Calculations on a La$_{2}$BiO$_{2}$(103)/Li$_{2}$S(110) junction with r²SCAN+rVV10 (remark: this method failed a lab check: work of separation) yield a work of separation of 0.68 J/m². Calculations on a TaO$_{2}$(110)/Sr$_{2}$ZnN$_{2}$(001) junction with r²SCAN+rVV10 (remark: this method failed a lab check: work of separation) yield a work of separation of 0.86 J/m². With r²SCAN+rVV10, we obtain for a trigonal La$_{2}$O$_{3}$(01$\bar{1}$1)/GeSb$_{2}$Te$_{4}$(0001) junction a work of separation of 0.37 J/m², a shortest distance across of 3.10 Å and an interface dipole of -0.29 eV. Calculations on P-4m2 Ga2AsP(100) [zincblende (110)] on C2/m Ga2O3(100) with r²SCAN+rVV10 yield a work of separation of 0.62 J/m², a shortest distance across of 2.00 Å and an interface dipole of 0.32 eV. With r²SCAN+rVV10, we obtain for Fm-3m Co2MnSi(111) on P63/mmc Ru(0001) a work of separation of 4.65 J/m², a shortest distance across of 2.21 Å and a contact potential of 0.22 eV. With r²SCAN+rVV10, we obtain for a GdTaO$_{4}$(001)/Cu$_{2}$ZnSnS$_{4}$(001) junction, fit 3 a work of separation of 0.970 J/m², a shortest distance across of 2.02 Å and an interface dipole of -0.104 eV. With r²SCAN+rVV10, we obtain for Sn(100)/LaOCl(001) (remark: this method failed a lab check: a work of adhesion's change between two substrates) a work of separation of 0.30 J/m², a work of adhesion (at most twice the metal's surface energy) of 0.30 J/m² and a contact angle of 120 degrees. Calculations on a BiO$_{2}$(001)/La$_{2}$SiO$_{5}$(010) junction with r²SCAN+rVV10 yield a work of separation of 0.95 J/m², a shortest distance across of 2.08 Å and an interface dipole of 0.91 eV.